r2SCAN+rVV10 predicts that Ag2TeCl6 in P-31m, #162 has a conventional cell volume of 222.1 Å³, a number of atoms in the cell of 9 and a volume per atom of 24.68 Å³.
r2SCAN predicts that Co3GeSi2 in P6/mmm, #191 has a cell volume V (Z = 1) of 75.48 Å³.
r2SCAN predicts that CuGe3Si in R-3m has a volume of the unit cell (hexagonal axes, 150 atoms) of 2952 Å³.
r2SCAN predicts that Mo4Nb3 in R-3m, #166 has a unit-cell volume (hexagonal axes, Z = 3) of 347.8 Å³.
r2SCAN gives ordered Hf0.75Ti0.25 in P6_3/mmc, #194 a unit-cell volume of 168.3 Å³ and a number of atoms in the cell of 8.
r2SCAN predicts that ZnRhCoTi in F-43m, #216 has a volume of the conventional unit cell of 207.8 Å³ and a number of formula units Z of 4.
r2SCAN+rVV10 gives cubic K2SiF6 in Fm-3m, #225 a conventional cell volume (Z = 4) of 500.0 Å³ and a volume per atom of 13.89 Å³.
GAM predicts that WVTa4 in P4mm, #99 has a unit cell volume (Z = 1) of 102.7 Å³.
r2SCAN+D3(BJ) predicts that C6H16Al2Cl4N2 in P-1 has a unit cell volume of 335.5 Å³, a number of atoms in the cell of 30 and a volume per atom of 11.18 Å³.
r2SCAN gives Mn2CaNaO5 in Pmc2_1, #26 a unit cell volume of 201.8 Å³ and a number of atoms in the cell of 18.
r2SCAN+U gives TiFe2CuO6 in P1, #1 a unit cell volume of 102.6 Å³, a number of atoms in the cell of 10 and a volume per atom of 10.26 Å³.
r2SCAN predicts that rock-salt NbC has a conventional cell volume of 91.59 Å³ and a number of formula units Z of 4.
r2SCAN gives RbAsH in P-1, #2 a cell volume V of 157.1 Å³, a number of formula units Z of 2 and a volume per atom of 26.18 Å³.
PBEsol gives Pd6IrCr in P4/mmm, #123 (remark: doubtful) a cell volume V of 114.4 Å³ and a number of atoms in the cell of 8.
r2SCAN+SOC predicts that Ti4ZrCu in P4/mmm has a unit cell volume (Z = 1) of 103.4 Å³ and a volume per atom of 17.24 Å³.
SCAN+rVV10 gives NbSe2 in C2/m a unit cell volume (Z = 2) of 131.5 Å³.
r2SCAN predicts that InCo3N in Pm-3m, #221 has a volume of the unit cell (5 atoms) of 55.74 Å³.
r2SCAN predicts that TaV2Pd9 in P-3m1 has a volume of the unit cell of 178.4 Å³ and a number of formula units Z of 1.
PBE0 gives W2AlRbO8 in P-3m1, #164 a unit cell volume of 208.7 Å³, a number of atoms in the cell of 12 and a volume per atom of 17.39 Å³.
PBEsol predicts that Rb2VBr4I2 in C2/m has a unit cell volume of 596.2 Å³ and a number of atoms in the cell of 18.
PBE+D3 gives ordered Na0.75Li0.25F in Pm-3m, #221 a volume of the conventional unit cell (8 atoms) of 93.34 Å³.
PET-MAD-S 1.6 (machine-learned potential) predicts that matlockite-type BaFI has a unit cell volume of 175.4 Å³ and a number of formula units Z of 2.
r2SCAN+rVV10 gives Zn2GeO4 in R-3, #148 a conventional cell volume (hexagonal axes, Z = 18) of 1663 Å³.
SevenNet-l3i5 (machine-learned potential) predicts that La2TiN2TeS in I4mm has a unit-cell volume of 288.1 Å³ and a number of atoms in the cell of 14.